Al₅PdRh₄ [P4/mmm] was studied in r2SCAN, where its bare intraband plasma frequency ħω_p equals 4.46 eV, its lowest unscreened intraband plasma energy over electric-field directions equals 4.28 eV, its lowest plasmon energy ħω_pl equals 19.73 eV, its −ε′/ε″ (633 nm) equals 0.29, its solar absorptivity of the opaque material equals 42 % and its light transmittance τv of a 10 nm layer equals 39 %.
Mg₃N₆Sc₂Ta [C2/m] was studied in r2SCAN, where its bare intraband plasma frequency ħω_p equals 2.83 eV, its lowest unscreened intraband plasma energy over electric-field directions equals 2.39 eV, its lowest plasmon energy ħω_pl equals 1.39 eV, its transparency window width above the plasmon energy equals 0.00 eV, its solar absorptivity of the opaque material equals 70 % and its light transmittance τv of a 10 nm layer equals 81 %.
AuLaPt₂Si [P4/nmm] was studied in r2SCAN, where its bare intraband plasma frequency ħω_p equals 4.43 eV, its lowest unscreened intraband plasma energy over electric-field directions equals 3.69 eV, its lowest plasmon energy ħω_pl equals 12.95 eV, its −ε′/ε″ (633 nm) equals 0.13, its solar absorptivity of the opaque material equals 43 % and its light transmittance τv of a 10 nm layer equals 42 %.
Co₄Ni [Immm] was studied in r2SCAN, where its bare intraband plasma frequency ħω_p equals 7.28 eV, its lowest unscreened intraband plasma energy over electric-field directions equals 7.08 eV, its lowest plasmon energy ħω_pl equals 12.07 eV, its −ε′/ε″ (633 nm) equals 0.57, its solar absorptivity of the opaque material equals 28 % and its light transmittance τv of a 10 nm layer equals 23 %.
CaLaMg2Ge2 [P-3m1] was studied in r2SCAN, where its bare intraband plasma frequency ħω_p equals 3.33 eV, its lowest unscreened intraband plasma energy over electric-field directions equals 1.82 eV, its lowest plasmon energy ħω_pl equals 13.00 eV, its solar absorptivity of the opaque material equals 53 %, its light transmittance τv of a 10 nm layer equals 26 % and its bandwidth of hyperbolic dispersion equals 0.20 eV.
InYZr₂ [Cmcm] was studied in r2SCAN, where its bare intraband plasma frequency ħω_p equals 2.79 eV, its lowest unscreened intraband plasma energy over electric-field directions equals 1.54 eV, its lowest plasmon energy ħω_pl equals 13.11 eV, its −ε′/ε″ (633 nm) equals 0.20, its solar absorptivity of the opaque material equals 43 % and its light transmittance τv of a 10 nm layer equals 31 %.
Within r2SCAN, Mn₄SnTi [F-43m] is found to have a bare intraband plasma frequency ħω_p of 2.03 eV, a lowest plasmon energy ħω_pl of 16.78 eV, a −ε′/ε″ (633 nm) of 0.27, a solar absorptivity of the opaque material of 38 %, a light transmittance τv of a 10 nm layer of 19 % and a ⟨ε2^inter⟩ (800–2500 nm) of 49.
GaMg₆Zn₂ [Immm] was studied in r2SCAN, where its bare intraband plasma frequency ħω_p equals 5.61 eV, its lowest unscreened intraband plasma energy over electric-field directions equals 5.41 eV, its lowest plasmon energy ħω_pl equals 11.84 eV, its −ε′/ε″ (633 nm) equals 1.5, its solar absorptivity of the opaque material equals 17 % and its light transmittance τv of a 10 nm layer equals 16 %.
Within r2SCAN, Ag₆Zn [R-3m] is found to have a bare intraband plasma frequency ħω_p of 8.82 eV, a lowest unscreened intraband plasma energy over electric-field directions of 8.53 eV, a −ε′/ε″ (633 nm) of 11, a solar absorptivity of the opaque material of 7 %, a light transmittance τv of a 10 nm layer of 54 % and a bandwidth of hyperbolic dispersion of 0.00 eV.
Ge₂LaTa₄ [Cmmm] was studied in r2SCAN, where its bare intraband plasma frequency ħω_p equals 3.90 eV, its lowest unscreened intraband plasma energy over electric-field directions equals 2.80 eV, its lowest plasmon energy ħω_pl equals 16.25 eV, its solar absorptivity of the opaque material equals 45 %, its light transmittance τv of a 10 nm layer equals 25 % and its bandwidth of hyperbolic dispersion equals 0.00 eV.
Within r2SCAN, Ca2Pd3AuGa4 [P-4m2] is found to have a bare intraband plasma frequency ħω_p of 5.29 eV, a lowest unscreened intraband plasma energy over electric-field directions of 4.35 eV, a lowest plasmon energy ħω_pl of 11.61 eV, a −ε′/ε″ (633 nm) of 1.4, a solar absorptivity of the opaque material of 24 % and a light transmittance τv of a 10 nm layer of 39 %.
Within r2SCAN, Mg₄Pd₂Sr [P4₂/mnm] is found to have a bare intraband plasma frequency ħω_p of 5.27 eV, a lowest unscreened intraband plasma energy over electric-field directions of 5.02 eV, a lowest plasmon energy ħω_pl of 8.13 eV, a −ε′/ε″ (633 nm) of 1.1, a solar absorptivity of the opaque material of 27 % and a light transmittance τv of a 10 nm layer of 36 %.